Calculated properties

PtCo$_{2}$FeN in P4/mmm, #123 was studied in r²SCAN, where its bulk modulus equals 231 GPa. cubic ye'elimite (Ca$_{4}$Al$_{6}$O$_{16}$S) in I$\bar{4}$3m, #217 was studied in r²SCAN, where its ∂E$_{g}$/∂p equals 51.4 meV/GPa, its calculated band-gap deformation potential dE_g/d ln V equals -4.95 eV, its calculated a$_{V}$ (lowest direct gap) equals -4.95 eV and its incompressibility K equals 96.4 GPa. Within r2SCAN+rVV10, Zr$_{2}$PuK$_{3}$Te$_{6}$ in C2/m, #12 is found to have a Pu-6d N(E$_{F}$) per eV per Pu atom of 0.27, a Pu-5f N(E$_{F}$) per eV per Pu atom of 1.13, a Zr-4d N(E$_{F}$) per eV per Zr atom of 1.02, a Te-5s N(E$_{F}$) per eV per Te atom of 0.002 and a Te-5p N(E$_{F}$) per eV per Te atom of 0.063. Nb$_{4}$GeC$_{2}$S in P$\bar{6}$m2, #187 was studied in r²SCAN, where its V$_{zz}$ at the Ge nucleus equals -12.6 ×10²¹ V/m², its η$_{Q}$(Ge) equals 0.00, its magnitude of the Ge quadrupole coupling constant equals 59.9 MHz, its maximum germanium nuclear quadrupole resonance (NQR) frequency equals 9.98 MHz, its V$_{zz}$ at the C nucleus equals 0.31 ×10²¹ V/m² and its η$_{Q}$(C) equals 0.00. Cu3SeS in P63mc was studied in r²SCAN (remark: metallic, and in good metals electrons carry most of the heat), where its bulk-to-shear modulus ratio equals 5.08, its longitudinal speed of sound equals 4.24 km s⁻¹, its transverse speed of sound equals 1.67 km s⁻¹, its average sound velocity equals 1.90 km s⁻¹, its T$_{D}$ equals 220 K and its lower limit of lattice thermal conductivity equals 0.64 W m⁻¹ K⁻¹. the C-type Pr$_{2}$O$_{3}$ (100)/NaF (100) heterojunction was studied in r2SCAN+rVV10 with HSE06 band edges (remark: 4f levels left out), where its valence band offset ΔE$_{v}$ (positive if lower in NaF) equals 3.05 eV and its conduction band offset ΔE$_{c}$ (positive if lower in NaF) equals -0.741 eV. Within r2SCAN+rVV10 with HSE06 band edges, Al (001) on a rhombohedral trifluoride-structured AlF$_{3}$ (01$\bar{1}$2) substrate is found to have an n-type Schottky barrier of 2.22 eV. Within r2SCAN+rVV10 with HSE06 band edges, a fluorine-on-tellurium substitution in zinc-blende MgTe is found to have an unpaired electron number in the q = +1 state of 0.00, an unpaired electron number in the q = 0 state of 1 and an unpaired electron number in the q = -1 state of 0.00. C$_{48}$H$_{20}$Cl$_{4}$ in P$\bar{1}$, #2 (at 2 GPa) was studied in LC-ωPBE, where its calculated minimum direct energy gap equals 6.631 eV. Within BEEF-vdW, NiTiSi$_{2}$ in Pmn2$_{1}$, #31 is found to have a volume of 13.1 Å³/atom. Sc5PdPt4 in P4/mmm was studied in r²SCAN, where its nearest-neighbour bond length d(Sc–Pt) equals 2.83 Å and its nearest-neighbour bond length d(Sc–Pd) equals 2.86 Å. MnMgB$_{2}$O$_{5}$ in P$\bar{1}$, #2 was studied in r2SCAN+U, where its largest on-site spin moment (sphere-integrated) equals 4.14 Bohr magnetons. the interface of YScO$_{3}$ with CaZrO$_{3}$ on SrTiO$_{3}$(001) was studied in a dielectric-dependent hybrid+SOC, where its valence band offset ΔE$_{v}$ (positive if lower in CaZrO$_{3}$) equals 0.547 eV, its calculated E$_{g}$(YScO$_{3}$) equals 6.835 eV and its calculated E$_{g}$(CaZrO$_{3}$) equals 6.229 eV. Within r²SCAN, CuNi$_{12}$Mn$_{3}$ in P4/mmm, #123 is found to have a V$_{zz}$ at the Cu nucleus of -0.31 ×10²¹ V/m², a η$_{Q}$(Cu) of 0.00, a magnitude of the Cu quadrupole coupling constant of 1.67 MHz and a maximum copper nuclear quadrupole resonance (NQR) frequency of 0.833 MHz. The (010) surface of Ag3InSn2 in Cmcm (4.3 Å film) was studied in HSEsol, where its calculated energy gap equals 0.00 eV. Within r2SCAN+rVV10, HfGa$_{2}$PbCl$_{8}$ in P2/m, #10 is found to have a V$_{zz}$ at the Pb nucleus of 15.8 ×10²¹ V/m², a η$_{Q}$(Pb) of 0.82, a V$_{zz}$ at the Ga nucleus of 4.45 ×10²¹ V/m², a η$_{Q}$(Ga) of 0.43, a magnitude of the Ga quadrupole coupling constant of 18.4 MHz and a maximum gallium nuclear quadrupole resonance (NQR) frequency of 9.47 MHz. Pd$_{3}$Ru$_{3}$Ta$_{2}$ in Pmmm, #47 was studied in r²SCAN, where its 11 component of the elastic stiffness tensor in Voigt notation equals 396 GPa, its 12 component of the elastic stiffness tensor in Voigt notation equals 179 GPa, its 13 component of the elastic stiffness tensor in Voigt notation equals 219 GPa, its 22 component of the elastic stiffness tensor in Voigt notation equals 400 GPa, its 23 component of the elastic stiffness tensor in Voigt notation equals 209 GPa and its 33 component of the elastic stiffness tensor in Voigt notation equals 379 GPa. Within r2SCAN+rVV10, trigonal SiO$_{2}$ (10$\bar{1}$0) covered by 4H SiC (11$\bar{2}$0) is found to have a shortest interatomic distance across the interface of 1.65 Å. Within r²SCAN, Au$_{5}$Ba$_{6}$ in Immm, #71 is found to have a bulk modulus of 30 GPa. Within r²SCAN, Pt$_{2}$W in Immm, #71 (at 600 K) (remark: metallic, and in good metals electrons carry most of the heat; by r2SCAN, their part is 45 W/(m K) at 300 K; the lattice part leaves out scattering by electrons, so may be too high) is found to have an a-axis lattice thermal conductivity of 8.8 W m⁻¹ K⁻¹, a lattice thermal conductivity along the b axis of 5.3 W m⁻¹ K⁻¹ and a c-axis phonon thermal conductivity k$_{ph}$ of 4.6 W m⁻¹ K⁻¹. Within r2SCAN+rVV10, β-FeSe in P4/nmm, #129 is found to have a m$_{e}$* in the ab plane of 2.1 m_0 and a m$_{e}$*[001] of 3.7 m_0. Within GGA-PBEsol, ZrKNO$_{5}$ in C2/c, #15 (remark: doubtful) is found to have an orientationally averaged effective hole mass (harmonic average) of 2.134 m_0. Measurements on NaCoF3 (Pnma) find a refractive index of 1.455 (at 589 nm). NaCoF3 in Cmcm was studied in r2SCAN+U shifted to the HSE06 gap, where its a-axis refractive index at 589 nm equals 1.49, its n (E ∥ b, λ = 589 nm) equals 1.48 and its refractive index along the c axis at 589 nm equals 1.49. Within r2SCAN+rVV10 shifted to the HSE06 gap, NpAuRbTe$_{3}$ in Cmcm, #63 is found to have a static index of refraction (electronic only) of 2.95, an ε$_{inf}$ of 8.67, an optical constant n at 589 nm of 3.04, a double refraction at long wavelengths of 0.490, a birefringence (λ = 589 nm) of 0.549 and an optical absorption edge at 1 μm⁻¹ (direct transitions only) of 1.53 eV. Within r²SCAN, Ta$_{2}$Se$_{3}$ in P2$_{1}$/m, #11 is found to have a per cent change in a-axis length for a unit-cell volume change of 1 per cent of 0.52, a per cent change in b-axis length for a unit-cell volume change of 1 per cent of 0.27 and a percentage lattice strain Δc/c at 1% volume dilatation of 0.33. γ-tungsten oxide (W$_{18}$O$_{49}$) was studied in vdW-DF2, where its net magnetization equals 0.00 μ_B/atom. Al$_{5}$Zn$_{7}$La in Imm2, #44 was studied in r²SCAN, where its imaginary dielectric function ε$_{2}$ (interband only) at 0.5 eV equals 118, its imaginary dielectric function ε$_{2}$ (interband only) at 0.75 eV equals 84, its imaginary dielectric function ε$_{2}$ (interband only) at 1 eV equals 73, its imaginary dielectric function ε$_{2}$ (interband only) at 1.25 eV equals 55, its imaginary dielectric function ε$_{2}$ (interband only) at 1.5 eV equals 47 and its imaginary dielectric function ε$_{2}$ (interband only) at 2 eV equals 30. NbScB$_{4}$ in Immm, #71 was studied in r²SCAN, where its E$_{f}$ equals -0.95 eV atom⁻¹. Within r²SCAN, Ga9Ge2BiAs6 in Imm2 is found to have a density ρ of 5.56 g/cm³, an energy above the convex hull of competing phases of 59 meV atom⁻¹, an energy of cohesion of 3.18 eV atom⁻¹ and a DOS at E$_{F}$ of 0.19 per eV per atom. Within r2SCAN+U, W$_{2}$V$_{2}$BiTbO$_{12}$ in P2$_{1}$, #4 is found to have an elastic shear modulus of 86 GPa and an elastic modulus (E) of 220 GPa. Measurements on unstrained PtS (P42/mmc) find an optical gap of 0.8 eV (298 K). Within AM05, PtS in P42/mmc (under +1.5% of biaxial strain in the (001) plane) is found to have a calculated widest gap in the density of states around E$_{F}$ of 0.528 eV and a calculated energy of the lowest unoccupied state relative to the highest occupied state of 0.528 eV. In$_{3}$AlAg$_{4}$Se$_{8}$ in C2, #5 was studied in r²SCAN, where its orientationally averaged effective hole mass (harmonic average) equals 0.267 m_0 and its energy relative to the composition-weighted average of AgInSe$_{2}$ and AgAlSe$_{2}$ in their I$\bar{4}$2d forms equals 3.813 meV atom⁻¹.